Q: What does r2SCAN give for NbW2Mo3 (space group Cmmm)?
A: The elastic constant (C11) is 428 GPa, the elastic constant (C12) is 164 GPa, the elastic constant (C13) is 219 GPa, the elastic constant (C22) is 483 GPa, the elastic constant (C23) is 166 GPa and the elastic constant (C33) is 433 GPa.

Q: What does r2SCAN give for Au5Zn2 (space group C2/c)?
A: The elastic constant (C44) is 14.7 GPa, the elastic constant (C55) is 43.1 GPa, the elastic constant (C66) is 16.0 GPa, the elastic constant (C15) is -6.6 GPa, the elastic constant (C25) is -6.0 GPa and the elastic constant (C35) is -8.2 GPa.

Task: estimate the r2SCAN result for Ca8Pd2Zn (space group Cm) (remark: elastically unstable).
Answer: elastic constant (C44) 8.0 GPa, elastic constant (C55) 12.3 GPa, elastic constant (C66) -0.5 GPa, elastic constant (C15) -3.0 GPa, elastic constant (C25) 0.7 GPa and elastic constant (C35) 4.9 GPa

Q: What does r2SCAN give for LaNiCu2Ga (space group Imm2)?
A: The elastic constant (C11) is 130 GPa, the elastic constant (C12) is 70.3 GPa, the elastic constant (C13) is 88.3 GPa, the elastic constant (C22) is 126 GPa, the elastic constant (C23) is 93.0 GPa and the elastic constant (C33) is 133 GPa.

Q: What does r2SCAN give for ErZnSn2 (space group P4/nmm)?
A: The elastic constant (C11) is 118 GPa, the elastic constant (C12) is 56.3 GPa, the elastic constant (C13) is 46.5 GPa, the elastic constant (C33) is 95.2 GPa, the elastic constant (C44) is 30.4 GPa and the elastic constant (C66) is 55.0 GPa.

Q: What does r2SCAN give for MgAg6Ga2 (space group C2/m)?
A: The elastic constant (C46) is -2.4 GPa.

Q: What does r2SCAN give for Ta6W5Mn (space group Immm)?
A: The elastic constant (C11) is 330 GPa and the elastic constant (C22) is 301 GPa.

Q: What does r2SCAN give for NdMgNi4H4 (space group Pmn21)?
A: The elastic constant (C44) is 62.2 GPa, the elastic constant (C55) is 61.0 GPa and the elastic constant (C66) is 42.7 GPa.

Task: estimate the r2SCAN result for RhAsP (space group P21).
Answer: elastic constant (C46) -25.8 GPa

Q: What does r2SCAN give for Y2CoRuZn (space group Imm2)?
A: The elastic constant (C44) is 23.6 GPa, the elastic constant (C55) is 42.0 GPa and the elastic constant (C66) is 27.9 GPa.

Task: estimate the r2SCAN result for Ti2NiSb (space group P21/m).
Answer: elastic constant (C11) 234 GPa, elastic constant (C12) 81.7 GPa, elastic constant (C13) 86.7 GPa, elastic constant (C22) 199 GPa, elastic constant (C23) 124 GPa and elastic constant (C33) 162 GPa

Q: What does r2SCAN+U give for AgTi(SO4)2 (space group C2/m)?
A: The elastic constant (C46) is 11.8 GPa.

Q: What does r2SCAN give for Pd6CuAl2 (space group Fmmm)?
A: The elastic constant (C44) is 88.6 GPa, the elastic constant (C55) is 58.9 GPa and the elastic constant (C66) is 87.3 GPa.

Q: What does r2SCAN give for MnTi5N6 (space group C2/m)?
A: The elastic constant (C11) is 514 GPa, the elastic constant (C12) is 146 GPa, the elastic constant (C13) is 151 GPa, the elastic constant (C22) is 516 GPa, the elastic constant (C23) is 161 GPa and the elastic constant (C33) is 500 GPa.

Q: What does r2SCAN+rVV10 give for HfZrS4 (space group C2/m)?
A: The elastic constant (C46) is -8.0 GPa.

Q: What does r2SCAN+U give for CaFeP4O12 (space group C2/c)?
A: The elastic constant (C11) is 82.4 GPa, the elastic constant (C12) is 29.7 GPa, the elastic constant (C13) is 28.5 GPa, the elastic constant (C22) is 120 GPa, the elastic constant (C23) is 53.8 GPa and the elastic constant (C33) is 72.1 GPa.